{"compound": "tetragonal Ti5Fe4Au", "space_group": "P4/mmm, #123", "method": "r²SCAN", "formation energy from the elements [eV per atom]": -0.3}
{"compound": "tetragonal LaNbS4", "space_group": "I4/mcm, #140", "method": "r2SCAN+rVV10", "formation energy from the elements [eV per atom]": -1.5}